r²SCAN predicts that inverse Heusler Mn2RhGa (space group F-43m) has a site moments (Rh) of 0.20 μB and a site moments (Ga) of 0.05 μB.
PET-OMAD-S (machine-learned potential) predicts that TiAuIn (space group F-43m) has a shear modulus (Hill average) of 52.08 GPa, a Young's modulus (Hill average) of 136.6 GPa, an elastic constant C11 of 170.9 GPa, an elastic constant C12 of 95.38 GPa, an elastic constant C44 of 64.60 GPa and a Poisson's ratio (Hill average) of 0.311.
r²SCAN predicts that CdSe (000-1) covered by ZrSi2 has an interface energy of -0.60 J/m².
r²SCAN gives orthorhombic Cs2LiAsO4 (space group Cmc2_1) an elastic constant (C11) of 83.9 GPa, an elastic constant (C12) of 19.3 GPa, an elastic constant (C13) of 15.6 GPa, an elastic constant (C22) of 46.3 GPa, an elastic constant (C23) of 21.7 GPa and an elastic constant (C33) of 64.8 GPa.
r²SCAN gives tetragonal strontium gallium rhodium oxide (Sr8GaRh3O16) (space group I-42m) an electrons per atom (filled shells, Ga 4s) of 0.5, a band centre from the Fermi level (filled shells, Ga 4s) of -6.85 eV, an electrons per atom (filled shells, Ga 4p) of 0.7, a band centre from the Fermi level (filled shells, Ga 4p) of -4.53 eV, an electrons per atom (filled shells, Rh 4d) of 6.9 and a band centre from the Fermi level (filled shells, Rh 4d) of -3.80 eV.
HISS predicts that tetragonal zinc silver germanide (Zn4Ag4Ge) (space group I4/mmm) has a density of states within about 0.2 eV of the Fermi level of 0.233 states/eV per atom.
r²SCAN gives tetragonal Sc5RuPd4 intermetallic (space group P4/mmm) (remark: metallic, and in good metals electrons carry most of the heat) a bulk over shear modulus of 2.57, a longitudinal sound speed of 5.20 km/s, a transverse sound speed of 2.63 km/s, a mean sound speed of 2.95 km/s, a Debye temperature of 338 K and a minimum lattice thermal conductivity of 0.86 W/(m K).
r²SCAN predicts that orthorhombic strontium calcium hafnium oxide (SrCaHf2O6) (space group Imm2) (remark: signs depend on the cell's orientation) has a second-harmonic coefficient (d33) of -1.31 pm/V, a second-harmonic coefficient (d31) of 0.63 pm/V and a second-harmonic coefficient (d32) of 0.41 pm/V.
PBEsol+DMFT gives orthorhombic tantalum iron nitride (TaFeN4) (space group P2_12_12) (with the lattice vectors of FeRuN4) a largest lasting moment of a d shell in the paramagnet of 0.412 μB, a largest instantaneous moment of a d shell of 1.565 μB and a mass enhancement of the quasiparticles of 1.416.
r2SCAN with HSE06 band edges predicts that O_P in orthorhombic magnesium copper phosphide (MgCuP) (space group Pnma) (at the allowed chemical potentials that minimize its formation energy) has a formation energy with Fermi level at valence band top (charge +1) of 2.80 eV, a formation energy with Fermi level at valence band top (charge 0) of 3.17 eV and a formation energy with Fermi level at valence band top (charge -1) of 3.62 eV.
HSE gives orthorhombic gallium (space group Cmcm) (pressure: 3 GPa) (remark: doubtful: it relaxed to a cell whose proportions differ from the given one's by over 8%) a lowest optical phonon at the zone centre (negative if imaginary) of 52.12 cm⁻¹.
r²SCAN gives a (100)-oriented surface of zhangpeishanite (barium chloride fluoride) (outermost layer BaClF, subsurface BaClF) a tensile surface stress averaged over directions of 0.1 N/m.
a dielectric-dependent hybrid + SOC predicts that the β-Al1.5In0.25Ga0.25O3/β-(Al0.25Ga0.75)2O3 interface, pseudomorphic on β-Ga2O3(001) has an electron barrier from the first layer into the second of -0.520 eV, a calculated first layer's gap of 6.210 eV and a calculated second layer's gap of 5.391 eV.
r2SCAN+rVV10 predicts that RbPdPSe4 (space group I4/mcm) has a volume of 32 Å³ per atom.
r²SCAN gives monoclinic calcium vanadium nitride (Ca2VN3) (space group C2/c) a rms displacement at 298 K (Ca, a) of 0.103 Å, a rms displacement at 298 K (Ca, b) of 0.077 Å, a rms displacement at 298 K (Ca, c) of 0.078 Å, a rms displacement at 298 K (V, a) of 0.064 Å, a rms displacement at 298 K (V, b) of 0.063 Å and a rms displacement at 298 K (V, c) of 0.061 Å.
r2SCAN+rVV10 predicts that trigonal BaCd2AsP (space group P3m1) has a mean Bader charge (Ba) of 1.34 e, a mean Bader charge (Cd) of 0.52 e, a mean Bader charge (As) of -1.15 e and a mean Bader charge (P) of -1.22 e.
r²SCAN gives monoclinic Sr2Mg2Pd intermetallic (space group C2/c) a field gradient Vzz (Sr) of 1.72 ×10²¹ V/m², a field gradient's asymmetry (Sr) of 0.68, a quadrupole coupling size (Sr) of 12.7 MHz, a highest NQR line (Sr) of 2.04 MHz, a field gradient Vzz (Mg) of 1.13 ×10²¹ V/m² and a field gradient's asymmetry (Mg) of 0.59.
r²SCAN predicts that a (0001)-oriented surface of C14 zirconium dialuminide (outermost layer 3 Al, subsurface Zr) has a work function of 4.3 eV.
r²SCAN predicts that Ta3WS6 (space group R3) (+0.8% uniaxial strain along [11-20]) has a density of states within about 0.2 eV of the Fermi level of 0.527 states/eV per atom, an energy relative to the unstrained cell of -0.538 meV/atom and a uniaxial stress, positive in tension of -0.633 GPa.
r²SCAN predicts that tetragonal Ta2FeNi9 intermetallic (space group P4/mmm) has a magnetisation of 0.39 T and a spin polarisation at Fermi level of -25 %.
r2SCAN+rVV10 predicts that single-layer ZrSe2 in contact with Zn (0001) has a unrelaxed work of separation of 0.588 J/m², a spacing of 2.957 Å, a work function of the contact of 4.298 eV and a change of vacuum level on adding the sheet of 0.790 eV.
r²SCAN predicts that orthorhombic Y3Rh2Zn9 intermetallic (space group Immm) has a states at the Fermi level of 0.56 per eV per atom.
r²SCAN predicts that Li2PdPb (space group F-43m) has a formation energy of -0.5 eV per atom.
HSEsol predicts that Sc2HfGa (space group P4/mmm) has an elastic Debye temperature of 346.7 K.
r2SCAN+rVV10 gives triclinic C22H19NOSe (space group P1) an electron mass (at 6° from a) of 5.4 m_e, an electron mass (at 9° from b) of 15 m_e and an electron mass (at 9° from the normal to the ab plane) of 42 m_e.
r2SCAN+rVV10 gives orthorhombic thallium platinum iodide (Tl2PtI5) (space group Fmmm) a nearest neighbours (Pt–I) of 2.67 Å and a nearest neighbours (Tl–I) of 3.16 Å.
r²SCAN gives orthorhombic MnAu5 intermetallic (space group Cmmm) a shear modulus of 23.6 GPa, a Young's modulus of 67.1 GPa, a Poisson ratio of 0.42, a density of 16.7 g/cm³, a hydrostatic bulk modulus of 143 GPa and a universal anisotropy index of 0.66.
r2SCAN+U predicts that orthorhombic manganese vanadium oxide (MnV2O5) (space group Cmcm) has a mean Bader basin volume (Mn) of 9.8 Å³, a mean Bader basin volume (V) of 7.3 Å³ and a mean Bader basin volume (O) of 13.4 Å³.
HSE gives Si(111)/WSi2(110) heterointerface with In atoms occupying Si sites (1.95×10¹⁴/cm²) (remark: an idealized interface; the same calculation in r2SCAN failed its lab check) an electron barrier of 0.64 eV and a hole barrier of 0.52 eV.
r2SCAN+U gives K3Ba2UO6 (space group C2/m) an electron density of states mass of 4.1 m_e, an effective density of conduction states at 300 K of 2e+20 per cm³, a distance to the next conduction band of its spin of 0.16 eV, a distance to the conduction bottom of the other spin of 0.13 eV, a hole density of states mass of 18 m_e and an effective density of valence states at 300 K of 1.9e+21 per cm³.
r²SCAN gives BaNiCuZn (space group R3m) an interband ε2 (3 eV) of 6.4 and an interband ε2 (5 eV) of 3.6.
r²SCAN gives monoclinic Mg8Cu2Au intermetallic (space group C2/m) a volume of 19 Å³ per atom.